Computed values

According to r²SCAN+rVV10, a CuZn(110) coating on TiO2(101) (anatase structure) (remark: this method failed a lab check: a work of adhesion's change between two substrates) has a work of separation of 0.760 J/m², a work of adhesion (at most twice the metal's surface energy) of 0.757 J/m² and a contact angle of 122 degrees.
According to r²SCAN+rVV10, Fd-3m LiZn(110) on Fd-3m La2Zr2O7(110) (remark: this method failed a lab check: work of separation) has a work of separation of 0.747 J/m².
At the r²SCAN+rVV10 level, F-43m GaN(110) on a P63/mmc InGaO3(10-12) substrate shows a work of separation of 2.36 J/m², a shortest distance across of 1.86 Å and an interface dipole of -1.12 eV.
At the r²SCAN+rVV10 level, Fm-3m AgCl(111) on a P4/mmm K2PdCl4(100) substrate, coincidence cell 2 shows a work of separation of 0.485 J/m², a shortest distance across of 2.69 Å and an interface dipole of 3.26 eV.
According to r²SCAN+rVV10, P63/mmc Tl(0001) on a Pm-3m TmAu(110) substrate has a work of separation of 1.49 J/m², a shortest distance across of 2.97 Å and a contact potential of 0.04 eV.
According to r²SCAN+rVV10, P42/mnm MgF2(110) on a R-3c Ba3W2O9(11-23) substrate, coincidence cell 3 has a work of separation of 0.705 J/m², a shortest distance across of 1.99 Å and an interface dipole of 1.31 eV.
According to r²SCAN+rVV10, P63/mmc MoS2(0001) on a F-43m CdTe(111)B substrate has a work of separation of 0.34 J/m², a shortest distance across of 2.98 Å and an interface dipole of -0.23 eV.
At the r²SCAN+rVV10 level, Cmc21 K2S3(010) on a P21/c TaON(100) substrate shows a work of separation of 0.816 J/m², a shortest distance across of 2.53 Å and an interface dipole of -1.38 eV.
At the r²SCAN+rVV10 level, Fm-3m CoSi2(111) on I4/m Ga2Te5(101) (remark: this method failed a lab check: work of separation) shows a work of separation of 1.08 J/m².
According to r²SCAN+rVV10, P63/mmc Hf2S(0001) on a Fm-3m LaMg3(111) substrate has a work of separation of 2.47 J/m², a shortest distance across of 2.55 Å and a contact potential of 2.60 eV.
According to r²SCAN+rVV10, Cmc21 Sr2Nb2O7(010) on an Amm2 KNbO3(010) substrate has a work of separation of 0.874 J/m², a shortest distance across of 2.45 Å and an interface dipole of -0.0122 eV.
According to r²SCAN+rVV10, P63mc MoN(11-20) on a Fd-3m Mg2GeO4(111) substrate (remark: this method failed a lab check: work of separation) has a work of separation of 2.32 J/m².
At the r²SCAN+rVV10 level, Fm-3m LiCl(100) on P4mm BaTiO3(100) shows a work of separation of 0.627 J/m², a shortest distance across of 2.00 Å and an interface dipole of 0.517 eV.
At the r²SCAN+rVV10 level, Fm-3m LaN(100) on a F-43m SiGe(110) substrate, coincidence cell 2 shows a work of separation of 1.31 J/m², a shortest distance across of 1.76 Å and an interface dipole of -2.53 eV.
At the r²SCAN+rVV10 level, R-3m CuAlO2(01-12) on a P63/mmc AgAlO2(10-10) substrate shows a work of separation of 1.44 J/m², a shortest distance across of 1.85 Å and an interface dipole of 0.590 eV.
At the r²SCAN+rVV10 level, I-42d CdGeAs2(110) on a P63/mmc WS2(0001) substrate shows a work of separation of 0.25 J/m², a shortest distance across of 3.18 Å and an interface dipole of -0.04 eV.
According to r²SCAN+rVV10, P-3m1 Ta2C(01-11) on a Pmn21 TaIrTe4(001) substrate has a work of separation of 1.13 J/m², a shortest distance across of 2.79 Å and a contact potential of -0.01 eV.
According to r²SCAN+rVV10, I41/amd TiO2(101) on P-43m Cu3VS4(110), fit 2 has a work of separation of 0.683 J/m², a shortest distance across of 1.85 Å and an interface dipole of 0.369 eV.
At the r²SCAN+rVV10 level, Cmcm ScGe2(010) on Fd-3m PrMg2(100) shows a work of separation of 2.89 J/m², a shortest distance across of 2.72 Å and a contact potential of 1.97 eV.
At the r²SCAN+rVV10 level, C2/m NbSb2(001) on a Pmc21 AlGaN2(100) [wurtzite (11-20)] substrate (remark: this method failed a lab check: work of separation) shows a work of separation of 2.10 J/m².
At the r²SCAN+rVV10 level, I41/a BaMoO4(001) on a P63/mmc WSe2(0001) substrate shows a work of separation of 0.30 J/m², a shortest distance across of 3.11 Å and an interface dipole of -0.01 eV.
According to r²SCAN+rVV10, I4/mmm In(001) on a Pm-3m SrMg(100) substrate has a work of separation of 1.49 J/m², a shortest distance across of 2.85 Å and a contact potential of 0.670 eV.
According to r²SCAN+rVV10, I41md NbP(101) on C2/m BaBiO3(10-1) (remark: this method failed a lab check: work of separation) has a work of separation of 3.21 J/m².
At the r²SCAN+rVV10 level, Fm-3m Ar(110) on an Ia-3 Gd2O3(110) substrate shows a work of separation of 0.17 J/m², a shortest distance across of 3.02 Å and an interface dipole of -0.32 eV.